{"compound": "TlInICl", "space_group": "#160", "method": "r²SCAN+rVV10", "m_h (∥ ab) [m₀]": 0.48, "hole eff. mass (c direction) [m₀]": 0.21}
{"compound": "Sc3TaO7", "space_group": "#63", "method": "r2SCAN", "hole eff. mass (a direction) [m₀]": 1.1, "hole eff. mass (c direction) [m₀]": 2.1, "hole effective mass along [010] [m₀]": 2.8}
{"compound": "Cs2Cu2ZrS4", "space_group": "#21", "method": "r²SCAN+rVV10", "hole effective mass along [010] [m₀]": 3.0, "hole eff. mass (a direction) [m₀]": 4.8, "hole eff. mass (c direction) [m₀]": 6.9}
{"compound": "MgGa2SnO6", "space_group": "#146", "method": "r2SCAN", "m_h (∥ ab) [m₀]": 2.9, "hole eff. mass (c direction) [m₀]": 2.3}
{"compound": "ordered Cs0.4Li0.6I", "space_group": "#12", "method": "r²SCAN+rVV10", "valence-band hole effective mass at an angle of 4° to c [m₀]": 0.59, "effective mass of holes in the plane normal to that direction [m₀]": 3.4}
{"compound": "AgIrF6", "space_group": "R-3", "method": "r2SCAN", "m_h (∥ ab) [m₀]": 23, "hole eff. mass (c direction) [m₀]": 8.6}
{"compound": "PdPBr3", "space_group": "#12", "method": "r²SCAN+rVV10", "effective hole mass along a direction tilted 7° from the normal to the a–b plane [m₀]": 1.1, "hole effective mass along [010] [m₀]": 3.1, "hole effective mass at 7° from the a axis [m₀]": 7.0}
{"compound": "Mn3WO6", "space_group": "#146", "method": "r²SCAN+U", "m_h (∥ ab) [m₀]": 6.4, "hole eff. mass (c direction) [m₀]": 2.2}
{"compound": "PaOCl", "space_group": "#12", "method": "r²SCAN+rVV10", "hole eff. mass (a direction) [m₀]": 7.7, "hole effective mass along [010] [m₀]": 21}
{"compound": "Sr3YbRhO6", "space_group": "#167", "method": "r2SCAN", "m_h (∥ ab) [m₀]": 5.5, "hole eff. mass (c direction) [m₀]": 9.1}
{"compound": "Na2TlYCl6", "space_group": "#148", "method": "r²SCAN+rVV10", "m_h (∥ ab) [m₀]": 2.8, "hole eff. mass (c direction) [m₀]": 8.4}
{"compound": "LiHCO3", "space_group": "P-1", "method": "r²SCAN+rVV10", "effective mass of holes in a direction inclined at 14° to [011] [m₀]": 2.0, "effective mass of holes in a direction inclined at 12° to [1−11] [m₀]": 2.9, "hole effective mass at 16° from the a axis [m₀]": 30}
{"compound": "C7H4BrNO3", "space_group": "#14", "method": "r²SCAN+rVV10", "hole effective mass along [010] [m₀]": 9.4, "effective mass of holes in a direction inclined at 15° to [10−1] [m₀]": 30, "effective mass of holes in a direction inclined at 19° to [101] [m₀]": 33}
{"compound": "CsRbY2S4", "space_group": "#187", "method": "r²SCAN+rVV10", "m_h (∥ ab) [m₀]": 0.84, "hole eff. mass (c direction) [m₀]": 20}
{"compound": "Rb4PtO2", "space_group": "#166", "method": "r²SCAN+rVV10", "m_h (∥ ab) [m₀]": 17, "hole eff. mass (c direction) [m₀]": 25}
{"compound": "BiGaCl4", "space_group": "#15", "method": "r²SCAN+rVV10", "m_h* (3° from a*) [m₀]": 3.2, "hole effective mass along [010] [m₀]": 4.2, "valence-band hole effective mass at an angle of 3° to c [m₀]": 5.2}
{"compound": "KCeSe2", "space_group": "#166", "method": "r²SCAN+rVV10", "m_h (∥ ab) [m₀]": 31}
{"compound": "NaFe2Cl6", "space_group": "#5", "method": "r²SCAN+U+rVV10", "hole eff. mass (c direction) [m₀]": 10}
{"compound": "NaLi2CuBr4", "space_group": "#121", "method": "r²SCAN+rVV10", "m_h (∥ ab) [m₀]": 27, "hole eff. mass (c direction) [m₀]": 46}
{"compound": "ordered BaTe0.75Se0.25", "space_group": "#65", "method": "r²SCAN+rVV10", "hole eff. mass (c direction) [m₀]": 0.69, "hole eff. mass (a direction) [m₀]": 0.76, "hole effective mass along [010] [m₀]": 0.80}
{"compound": "NaAgCdSe2", "space_group": "#156", "method": "r²SCAN+rVV10", "m_h (∥ ab) [m₀]": 0.57, "hole eff. mass (c direction) [m₀]": 8.8}
{"compound": "LiNd2IrO6", "space_group": "P21/c", "method": "r2SCAN", "hole effective mass at 17° from the a axis [m₀]": 6.0, "effective hole mass along a direction tilted 17° from the normal to the a–b plane [m₀]": 20}
{"compound": "LiCaAs", "space_group": "#62", "method": "r2SCAN", "hole eff. mass (a direction) [m₀]": 0.24, "hole eff. mass (c direction) [m₀]": 0.70, "hole effective mass along [010] [m₀]": 0.83}
{"compound": "CuNbO3Cl", "space_group": "#2", "method": "r2SCAN", "hole effective mass at 2° from the a axis [m₀]": 1.8, "hole effective mass m_h* at 10° from [010] [m₀]": 15, "effective hole mass along a direction tilted 10° from the normal to the a–b plane [m₀]": 41}
{"compound": "RbTlIBr", "space_group": "#123", "method": "r²SCAN+rVV10", "m_h (∥ ab) [m₀]": 1.0, "hole eff. mass (c direction) [m₀]": 0.24}
{"compound": "KHgAuS2", "space_group": "#13", "method": "r²SCAN+rVV10", "effective mass of holes normal to the (100) plane [m₀]": 0.73, "hole effective mass along [010] [m₀]": 0.77, "hole eff. mass (c direction) [m₀]": 1.2}
{"compound": "C8H6ClF3N2O4", "space_group": "#2", "method": "r²SCAN+rVV10", "hole eff. mass (a direction) [m₀]": 3.6, "valence-band hole effective mass at an angle of 8° to c [m₀]": 14}
{"compound": "BaReN3", "space_group": "#15", "method": "r2SCAN", "hole effective mass along [010] [m₀]": 3.9, "hole effective mass at 8° from the a axis [m₀]": 4.7, "effective hole mass along a direction tilted 8° from the normal to the a–b plane [m₀]": 11}
{"compound": "C9H11Cu2N15", "space_group": "#2", "method": "r²SCAN+rVV10", "effective mass of holes in a direction inclined at 21° to [1−1−1] [m₀]": 3.2, "effective mass of holes in a direction inclined at 18° to [101] [m₀]": 5.0, "hole effective mass m_h* at 22° from [010] [m₀]": 23}
{"compound": "Bi2MnCrO6", "space_group": "P1", "method": "r²SCAN+U", "effective hole mass along a direction tilted 13° from the normal to the a–b plane [m₀]": 1.8, "effective mass of holes in a direction inclined at 23° to [110] [m₀]": 2.8, "effective mass of holes in a direction inclined at 18° to [1−10] [m₀]": 3.5}
{"compound": "K2CaZr(C2O4)4·8H2O", "space_group": "#82", "method": "r²SCAN+rVV10", "m_h (∥ ab) [m₀]": 4.9, "hole eff. mass (c direction) [m₀]": 30}
{"compound": "terbium(III) telluride (Tb2Te3)", "space_group": "#70", "method": "r²SCAN+rVV10", "hole effective mass along [010] [m₀]": 0.47, "hole eff. mass (a direction) [m₀]": 0.48, "hole eff. mass (c direction) [m₀]": 0.49}